DFT results

## Sr3GeO (Pnma, #62), Ge-on-O antisite defect
r²SCAN+rVV10 with HSE06 band edges results
remark: further charges may be stable
no. of unpaired e⁻ (charge +1): 1
no. of unpaired e⁻ (charge -1): 1
no. of unpaired e⁻ (charge -2): 0.00